First-principles data

Formula & Symmetry & Method & Result \\
\hline
RbMg$_{4}$Sb$_{3}$ & P4/mmm, no. 123 & r2SCAN & unit-cell volume (Z = 1) 251.1 Å³; volume per atom 31.39 Å³ \\
silver selenogallate & R$\bar{3}$m, no. 166 & r2SCAN & unit-cell volume (hexagonal axes, Z = 3) 243.8 Å³ \\
La3Pt2Ge4 & C2/m & PBEsol & conventional cell volume (18 atoms) 404.5 Å³ \\
ordered Zr$_{0.25}$Ti$_{0.75}$Si & Cm, no. 8 & WC & cell volume V (16 atoms) 246.8 Å³ \\
CsSc$_{17}$Hf$_{5}$Se$_{24}$S$_{12}$ & P1, no. 1 & r2SCAN+rVV10 & unit cell volume 1401 Å³; number of formula units Z 1 \\
La$_{2}$Ni$_{2}$O$_{5}$ & C2/c, no. 15 & r2SCAN+U & unit-cell volume 458.3 Å³; number of formula units Z 4 \\
NiCd & Pnma, no. 62 & HSE06 & volume of the unit cell 120.2 Å³; number of formula units Z 4; volume per atom 15.03 Å³ \\
VPdAu & Ama2 & r2SCAN & unit cell volume (Z = 4) 187.1 Å³ \\
neptunium monoantimonide & Fm$\bar{3}$m, no. 225 & optB88-vdW & volume of the conventional unit cell 243.7 Å³; number of atoms in the cell 8 \\
Li$_{2}$Nb$_{4}$O$_{11}$ & C2/m, no. 12 & PBEsol & unit-cell volume (34 atoms) 465.1 Å³ \\
AlCo3 & R-3m & PBEsol & unit cell volume (hexagonal axes, Z = 9) 393.6 Å³; volume per atom 10.93 Å³ \\
Ru$_{2}$CoAgAl$_{4}$ & R$\bar{3}$m, no. 166 & PBE & unit cell volume (hexagonal axes) 326.8 Å³; number of atoms in the cell 24; volume per atom 13.62 Å³ \\
SbGaSe$_{2}$Te & R3m, no. 160 & PBE+D3(BJ) & conventional cell volume (hexagonal axes) 377.4 Å³; number of atoms in the cell 15 \\
Ti$_{3}$Ag$_{2}$Al$_{4}$ & P$\bar{3}$m1, no. 164 & r2SCAN & cell volume 147.1 Å³; number of formula units Z 1; volume per atom 16.34 Å³ \\
Sr$_{3}$CaF$_{8}$ & Pm$\bar{3}$m, no. 221 & PBE & volume of the unit cell 192.4 Å³; number of formula units Z 1; volume per atom 16.03 Å³ \\
CuZnO$_{2}$ & Pmma, no. 51 & r2SCAN & volume of the unit cell 77.68 Å³; number of atoms in the cell 8; volume per atom 9.710 Å³ \\
CsRbBr$_{5}$Cl & R3m, no. 160 & r2SCAN+rVV10 & unit cell volume (hexagonal axes) 807.4 Å³; number of formula units Z 3 \\
Al3Cu2Dy & P6/mmm & r2SCAN & volume of the conventional unit cell (6 atoms) 97.98 Å³ \\
HfVN$_{2}$ & P$\bar{6}$m2, no. 187 & PET-OMat-S (machine-learned potential) & volume of the conventional unit cell (Z = 1) 40.47 Å³ \\
ordered Ba$_{0.5}$Ca$_{0.5}$ZnGa & P$\bar{3}$m1, no. 164 & r2SCAN+SOC & conventional cell volume (6 atoms) 145.1 Å³ \\
Ca2PtSi2 & Immm & r2SCAN & unit cell volume (10 atoms) 201.9 Å³ \\
indium orthophosphate & C222$_{1}$, no. 20 & SevenNet-0+D3(BJ) (machine-learned potential) & conventional cell volume 362.4 Å³; number of atoms in the cell 24 \\
cubic Sr2CdWO6 & - & revTPSS & unit cell volume 565.9 Å³; number of formula units Z 4 \\
SrMoO4 & R-3m & N12 & volume of the unit cell (hexagonal axes, Z = 3) 214.2 Å³ \\